Simulation summary

When Sc6Co3NiZn2 in I4mm is calculated with HISS (remark: doubtful), the volume of the conventional unit cell (Z = 2) is 417.5 Å³ and the volume per atom is 17.39 Å³.
When Cu2FeO2(BO3) ludwigite is calculated with r2SCAN+U, the cell volume is 352.8 Å³, the number of atoms in the cell is 36 and the volume per atom is 9.800 Å³.
When PdAuNiSn2 in P3m1 is calculated with DFT (PBEsol), the unit cell volume is 90.22 Å³ and the number of atoms in the cell is 5.
When Tl2SnTe3 in Pnma is calculated with r2SCAN+rVV10, the cell volume is 1624 Å³ and the number of atoms in the cell is 48.
We ran DFT (r2SCAN) on K4Pt2Te3Se in Cm and found that its cell volume V is 627.1 Å³ and its number of formula units Z is 2.
We ran DFT (r2SCAN) on MgAg2GeS4 in No. 111 and found that its unit cell volume is 178.5 Å³ and its number of atoms in the cell is 8.
We ran DFT (PBEsol) on inverse perovskite Sc3InC and found that its unit cell volume (Z = 1) is 91.48 Å³.
We ran DFT (r2SCAN) on LiInPo2 in No. 115 and found that its cell volume V is 144.2 Å³ and its number of formula units Z is 1.
When Hg2Cd2S3Se in No. 156 is calculated with Stillinger-Weber (force field), the unit cell volume is 205.5 Å³ and the number of formula units Z is 1.
When Mo4Ru3Al in No. 123 is calculated with SCAN+rVV10, the volume of the unit cell (Z = 1) is 116.2 Å³.
We ran SevenNet-0+D3(BJ) (machine-learned potential) on Bi3SbTe6 in No. 6 and found that its cell volume V is 329.8 Å³ and its number of atoms in the cell is 10.
When AgCuO2 in P63/mmc is calculated with DFT (r2SCAN), the unit cell volume is 93.60 Å³ and the number of formula units Z is 2.
We ran DFT (LDA) on orthorhombic thallous iodide and found that its unit cell volume (Z = 4) is 276.5 Å³.
When K2Li2SrP2 in R-3m is calculated with DFT (r2SCAN), the conventional cell volume (hexagonal axes) is 618.7 Å³ and the number of atoms in the cell is 21.
When K4Au4Se2TeS in No. 44 is calculated with DFT (LDA) (remark: doubtful: it relaxed to a cell whose proportions differ from the given one's by over 8%), the unit cell volume (24 atoms) is 643.2 Å³.
When ZnBeSi2N4 in I-4 is calculated with optB86b-vdW, the cell volume V is 150.1 Å³ and the number of formula units Z is 2.
We ran MACE-MPA-0 (machine-learned potential) on Lu5ScZn5Si in Cmm2 and found that its cell volume V is 492.1 Å³ and its number of atoms in the cell is 24.
When B2 nickel monoaluminide in No. 221 is calculated with DFT (r2SCAN), the cell volume is 23.44 Å³ and the number of formula units Z is 1.
We ran DFT (r2SCAN) on MgIn2F4 in No. 139 and found that its unit cell volume (14 atoms) is 231.1 Å³.
When 2H-WS2 in P63/mmc is calculated with vdW-DF-C09, the unit cell volume (6 atoms) is 104.5 Å³.
We ran AM05 on Li in I4/mmm and found that its unit cell volume is 40.86 Å³ and its number of atoms in the cell is 2.
When gamma-C2S in No. 62 is calculated with DFT (PBEsol), the cell volume (Z = 4) is 382.0 Å³ and the volume per atom is 13.64 Å³.
When Au4GeBi in F-43m is calculated with DFT (r2SCAN), the unit cell volume is 493.9 Å³, the number of atoms in the cell is 24 and the volume per atom is 20.58 Å³.
We ran hybrid DFT (HSE06) on Ta2NbB4 in Immm and found that its volume of the unit cell (Z = 2) is 144.0 Å³ and its volume per atom is 10.29 Å³.